Sr3Sc4O9 in R32 by r2SCAN+rVV10 → net magnetic moment 0.00 μB per formula unit
Ge3AsTe4 in R-3m by r2SCAN+D4 → magnetic moment 0.00 μB per formula unit
Ti2HgH2 in I4/mmm by rev-vdW-DF2 → net magnetic moment 0.00 μB per formula unit
NbCo2Pb in Fm-3m by HSE06 (remark: another spin order may be lower) → net moment per formula unit 3.00 μB
LiNdTi2O6 in Pmc21 by r2SCAN (remark: 4f moments left out) → total spin moment per formula unit 0.00 μB
Be2GeSe4 in I-4 by r2SCAN → net magnetic moment 0.00 μB per formula unit
EuBiO2Cl in Cmcm by PBE+U (remark: another spin order may be lower) → total spin moment 7.0 μB per formula unit
V4Mo9N14 in P63/m by r2SCAN → total magnetic moment per formula unit 0.00 μB
CuMg3NiO5 in Cm by r2SCAN+U → total spin moment 0.00 μB per formula unit
Fe2PdPt6 in C2/m by HSE06 → magnetic moment per formula unit 9.64 μB
CaLaTi2O6 in R32 by r2SCAN → net moment 0.56 μB/formula unit
CaCu5-type YFe5 in P6/mmm by r2SCAN → net magnetic moment per formula unit 12.16 μB